DFT results

We ran r²SCAN on Ba2MgIn7 in P-4m2 and found that its plasma frequency is 3.69 eV, its rms Fermi velocity is 7.68 ×10⁵ m/s, its resistivity times mean free path is 29.4 ×10⁻¹⁶ Ω m², its lowest plasma frequency is 2.13 eV, its highest plasma frequency is 4.26 eV and its resistivity times mean free path along best axis is 22.8 ×10⁻¹⁶ Ω m².

We ran r²SCAN on Zn11CuMg in No. 12 and found that its plasma frequency is 6.96 eV, its rms Fermi velocity is 9.17 ×10⁵ m/s, its resistivity times mean free path is 9.98 ×10⁻¹⁶ Ω m², its lowest plasma frequency is 6.60 eV, its highest plasma frequency is 7.39 eV and its resistivity times mean free path along best axis is 9.29 ×10⁻¹⁶ Ω m².

When HgIn6Te4 in P-1 is calculated with r2SCAN+rVV10, the plasma frequency is 3.62 eV, the rms Fermi velocity is 7.17 ×10⁵ m/s, the resistivity times mean free path is 28.8 ×10⁻¹⁶ Ω m², the lowest plasma frequency is 3.32 eV, the highest plasma frequency is 3.89 eV and the resistivity times mean free path along best axis is 24.1 ×10⁻¹⁶ Ω m².

We ran r²SCAN on Sc2GaSb in Cmcm and found that its plasma frequency is 2.46 eV, its rms Fermi velocity is 3.90 ×10⁵ m/s, its resistivity times mean free path is 33.4 ×10⁻¹⁶ Ω m², its lowest plasma frequency is 1.56 eV, its highest plasma frequency is 2.82 eV and its resistivity times mean free path along best axis is 25.7 ×10⁻¹⁶ Ω m².

When PdCu4Au in F-43m is calculated with r²SCAN, the plasma frequency is 6.61 eV, the rms Fermi velocity is 6.43 ×10⁵ m/s and the resistivity times mean free path is 8.66 ×10⁻¹⁶ Ω m².

We ran r2SCAN+rVV10 on Hg3Tl4S2 in C2/m and found that its plasma frequency is 1.62 eV, its rms Fermi velocity is 5.02 ×10⁵ m/s, its resistivity times mean free path is 102 ×10⁻¹⁶ Ω m², its lowest plasma frequency is 1.44 eV, its highest plasma frequency is 1.83 eV and its resistivity times mean free path along best axis is 87.4 ×10⁻¹⁶ Ω m².

When ScTi2AlC in P4/mmm is calculated with r²SCAN, the plasma frequency is 3.48 eV, the rms Fermi velocity is 3.64 ×10⁵ m/s, the resistivity times mean free path is 14.9 ×10⁻¹⁶ Ω m², the lowest plasma frequency is 3.42 eV, the highest plasma frequency is 3.59 eV and the resistivity times mean free path along best axis is 14.5 ×10⁻¹⁶ Ω m².

We ran r²SCAN on GaCu4Ge in No. 63 and found that its plasma frequency is 6.90 eV, its rms Fermi velocity is 9.11 ×10⁵ m/s, its resistivity times mean free path is 9.84 ×10⁻¹⁶ Ω m², its lowest plasma frequency is 5.70 eV, its highest plasma frequency is 7.51 eV and its resistivity times mean free path along best axis is 8.54 ×10⁻¹⁶ Ω m².

When B2 PdSc is calculated with r²SCAN, the plasma frequency is 6.82 eV, the rms Fermi velocity is 7.29 ×10⁵ m/s and the resistivity times mean free path is 7.81 ×10⁻¹⁶ Ω m².

When Mn4BaSe8 in No. 166 is calculated with r2SCAN+rVV10, the plasma frequency is 2.07 eV, the rms Fermi velocity is 2.65 ×10⁵ m/s, the resistivity times mean free path is 33.1 ×10⁻¹⁶ Ω m², the lowest plasma frequency is 1.33 eV, the highest plasma frequency is 2.35 eV and the resistivity times mean free path along best axis is 26.7 ×10⁻¹⁶ Ω m².

We ran r²SCAN on IrSc4Ge8 in No. 25 and found that its plasma frequency is 3.66 eV, its rms Fermi velocity is 5.03 ×10⁵ m/s, its resistivity times mean free path is 20.0 ×10⁻¹⁶ Ω m², its lowest plasma frequency is 1.95 eV, its highest plasma frequency is 4.59 eV and its resistivity times mean free path along best axis is 12.8 ×10⁻¹⁶ Ω m².

When Au2PdMg3Y3 in No. 189 is calculated with r²SCAN, the plasma frequency is 3.79 eV, the rms Fermi velocity is 4.00 ×10⁵ m/s, the resistivity times mean free path is 15.3 ×10⁻¹⁶ Ω m², the lowest plasma frequency is 3.10 eV, the highest plasma frequency is 4.89 eV and the resistivity times mean free path along best axis is 8.99 ×10⁻¹⁶ Ω m².

We ran r²SCAN on InNi2Sr2 in No. 71 and found that its plasma frequency is 3.47 eV, its rms Fermi velocity is 3.95 ×10⁵ m/s, its resistivity times mean free path is 18.0 ×10⁻¹⁶ Ω m², its lowest plasma frequency is 2.01 eV, its highest plasma frequency is 4.28 eV and its resistivity times mean free path along best axis is 13.5 ×10⁻¹⁶ Ω m².

We ran r²SCAN on SrIr4SnP2 in P4/mmm and found that its plasma frequency is 3.53 eV, its rms Fermi velocity is 5.35 ×10⁵ m/s, its resistivity times mean free path is 22.3 ×10⁻¹⁶ Ω m², its lowest plasma frequency is 2.45 eV, its highest plasma frequency is 3.95 eV and its resistivity times mean free path along best axis is 18.4 ×10⁻¹⁶ Ω m².

When AgRhBaSb2 in No. 129 is calculated with r2SCAN+rVV10, the plasma frequency is 4.27 eV, the rms Fermi velocity is 6.58 ×10⁵ m/s, the resistivity times mean free path is 18.6 ×10⁻¹⁶ Ω m², the lowest plasma frequency is 2.78 eV, the highest plasma frequency is 4.85 eV and the resistivity times mean free path along best axis is 14.8 ×10⁻¹⁶ Ω m².

We ran r²SCAN on Rh2Ru3Ni in No. 2 and found that its plasma frequency is 3.64 eV, its rms Fermi velocity is 2.47 ×10⁵ m/s, its resistivity times mean free path is 10.3 ×10⁻¹⁶ Ω m², its lowest plasma frequency is 3.40 eV, its highest plasma frequency is 3.91 eV and its resistivity times mean free path along best axis is 8.72 ×10⁻¹⁶ Ω m².